Zr2WVN4 (Cm) was studied in DFT-PBEsol, where its volume of the unit cell equals 171.0 Å³, its number of formula units Z equals 2 and its volume per atom equals 10.69 Å³.
Within r²SCAN+U, CsCuFeF6 (C2/c) is found to have a volume of the unit cell of 563.0 Å³ and a number of atoms in the cell of 36.
TcO2F3 (P-1) was studied in r²SCAN+rVV10, where its volume of the unit cell (Z = 8) equals 668.2 Å³.
Within PET-OMat-S (machine-learned potential), WRu2Cu (Fm-3m) is found to have a volume of the unit cell (16 atoms) of 224.7 Å³.
Within SevenNet-l3i5+D3(BJ) (machine-learned potential), ZrNb2Si3O12 (P1) is found to have a volume of the unit cell of 291.4 Å³ and a number of formula units Z of 1.
Within HISS+SOC, Zr3TiC2In2 (P3m1) is found to have a volume of the unit cell of 138.1 Å³ and a number of formula units Z of 1.
bismuth nickel oxide (Pnma) was studied in DFT-r2SCAN, where its volume of the unit cell equals 979.2 Å³ and its number of formula units Z equals 16.
Within r²SCAN+U, MnVO(PO4) (P-1) is found to have a volume of the unit cell (Z = 2) of 184.2 Å³.
elemental chlorine (C2/m) was studied in PET-MAD-S 1.6+D3(BJ) (machine-learned potential), where its volume of the unit cell (4 atoms) equals 110.7 Å³.
Within DFT-r2SCAN, AuCu3-type LuGa3 is found to have a volume of the unit cell (4 atoms) of 72.16 Å³.
Hf2CSi (R-3m) was studied in PET-OMAD-S (machine-learned potential), where its volume of the unit cell (hexagonal axes) equals 183.2 Å³ and its number of atoms in the cell equals 12.
Within DFT-PBE, dilithium oxide (Fm-3m) is found to have a volume of the unit cell of 99.06 Å³, a number of atoms in the cell of 12 and a volume per atom of 8.255 Å³.